DFT results

According to r2SCAN+rVV10, AgSO<sub>3</sub>F (silver(I) fluorosulfate) (space group C2/m) has a mean Bader charge (Ag) of 0.81 e, a mean Bader charge (S) of 4.04 e, a mean Bader charge (O) of -1.37 e and a mean Bader charge (F) of -0.74 e.

According to r2SCAN+rVV10, ZnInGaTe4 (space group I-4) has a highest phonon frequency of 222 cm-1, a highest longitudinal phonon frequency at gamma of 222 cm-1, a mean phonon frequency of 120 cm-1, a Debye temperature of the mean phonon frequency of 230 K, a widest phonon gap of 18 cm-1 and a zero point energy of 22.3 meV/atom.

At the DFT-r2SCAN level, CrPd2Pt5 (space group I4/mmm) shows a states at the Fermi level per eV per atom of its element (Cr 3d) of 1.45, a states at the Fermi level per eV per atom of its element (Pd 4d) of 1.20 and a states at the Fermi level per eV per atom of its element (Pt 5d) of 1.27.

At the DFT (LDA) level, Cr5Ir (space group P4/mmm) (remark: doubtful: the smearing may have much effect on the result) shows a largest spin moment on one atom of 0.000 μB.

According to DFT-HSE06, BaO<sub>3</sub> (space group Aea2) has a computed smallest direct gap of 4.318 eV.

At the DFT-HSE06 level, Ni<sub>2</sub>RbF<sub>6</sub> (space group Fd-3m) shows a computed band gap of 0.00 eV.

According to DFT-r2SCAN, a neutral nitrogen vacancy in HfSc<sub>4</sub>N<sub>5</sub> (space group Immm) (nitrogen-rich environment) has a formation energy of 4.41 eV.

At the DFT-HSE06 level, the (10-10) Zn<sub>2</sub>Sr surface (space group P6<sub>3</sub>/mmc) (film thickness 10.0 Å) (remark: doubtful: it includes the strain energy of another functional's geometry) shows a surface energy of 0.54 J/m2.